DFT results

compound	space group	method	result
Na2MgSe2	Ibam	r2SCAN+rVV10	cell volume V (20 atoms) 498.2 Å³
orthorhombic Ba5 S2 Se2 Te1	Immm	MACE-MPA-0 (machine-learned potential)	cell volume V 742.3 Å³; number of atoms in the cell 20; volume per atom 37.12 Å³